DFT results

Formula	Symmetry	System	Method	Remark	Result	measured
orthorhombic lithium magnesium nitride	-	C atom occupying a N lattice site	the study of a defect (r²SCAN, against HSE06's band edges)	-	ΔHf of the defect at EF = E_VBM + Eg/2 in its most favorable growth limit 2.04 eV	-
SiTeS	#14	-	r²SCAN+rVV10	-	layer exfoliation energy 13.2 meV Å⁻²; exfoliation energy 57 meV per atom; IE (monolayer) 5.87 eV	-
CaMgNiH₄	#198	-	r²SCAN shifted to the HSE06 gap	-	E_onset (direct absorption, α = 10/μm) 3.15 eV; coefficient of direct absorption for 589 nm light 0.00 per μm; ideal solar cell efficiency for a 0.5 μm thick absorber with direct absorption only 4.3 %	-
Cs₂NaErCl₆	#225	O atom occupying a Cl lattice site, growth conditions giving the lowest defect formation energy	r²SCAN+rVV10 with HSE06 band edges	-	E_f(q = +2, EF = E_VBM) 0.77 eV; E_f(q = +1, EF = E_VBM) 0.57 eV; E_f(q = 0, EF = E_VBM) 2.28 eV; E_f(q = -1, EF = E_VBM) 4.66 eV	-
FrK₅Cl₆	#12	-	r²SCAN+rVV10	-	average Fr Bader charge 0.85 e; average K Bader charge 0.85 e; average Cl Bader charge -0.85 e	-
AlZr	#129	-	DFT (PBEsol)	-	e-ph resistivity at 300 K (I ∥ ab) 26.88 μΩ-cm; phonon-limited electrical resistivity ρc at 300 K 76.15 μΩ-cm; λep 0.783; electron mean free path λ (300 K) 3.333 nm	AlZr (Cmcm): resistivity 105 μΩ cm (293 K)
RbSrBr₃	#148	-	r²SCAN+rVV10	-	electric field gradient Vzz at Rb 0.93 ×10²¹ V/m²; electric field gradient asymmetry η at the rubidium nucleus 0.00; absolute value of eQV_zz/h at the rubidium nucleus 2.99 MHz; Rb NQR frequency ν_NQR (highest line) 1.49 MHz; electric field gradient Vzz at Sr 0.00 ×10²¹ V/m²; electric field gradient Vzz at Br -3.20 ×10²¹ V/m²	-
ZrRuCoP₂	#119	-	HISS+SOC	-	DOS near EF (about ±0.2 eV) 0.272 states/eV per atom	-
half-Heusler ScPtSb	-	(100) face	r2SCAN meta-GGA	-	E_surf 1.40 J/m^2	-
Al₂AsP	#115	Mg atom occupying an Al lattice site	r²SCAN with HSE06 band edges	further charges may be stable	(0/−) acceptor level above the valence band 0.50 eV; (0/−) acceptor level below the conduction band 1.42 eV	-
K₂FeF₅	#12	-	r²SCAN+U	-	magnetization M 0.00 μB/atom	-
Ca₂MgGeN	#123	-	r2SCAN meta-GGA	-	volume-specific absorption cross-section σ_abs/V of a small sphere in H₂O (400–700 nm) 13 μm²/μm³; volume-specific absorption cross-section σ_abs/V of a small sphere in H₂O (700–1350 nm) 12 μm²/μm³	-
Na5HF4	C2/m	+0.5% biaxial strain in the (010) plane	PET-OMAD-S+D3(BJ) (machine-learned potential)	-	mean atomic volume 12.2 Å³/atom	-
MnAlGe	Pnma	at 300 K	r2SCAN meta-GGA	-	a-axis κph within one 100 nm crystallite 2.7 W/m-K; lattice thermal conductivity along the b axis within a single 100 nm grain 3.3 W/m-K; lattice thermal conductivity along the c axis within a single 100 nm grain 2.9 W/m-K	-
Y₃Ru₃Ge₂Si	#189	-	r2SCAN meta-GGA	-	position of the reflectivity dip 420 nm; minimum reflectance of the dip 40 %	-
Co₂Ni	#12	-	r2SCAN meta-GGA	-	electric field gradient Vzz at Ni -0.73 ×10²¹ V/m²; electric field gradient asymmetry η at the nickel nucleus 0.34; absolute value of eQV_zz/h at the nickel nucleus 2.87 MHz; Ni NQR frequency ν_NQR (highest line) 1.46 MHz	-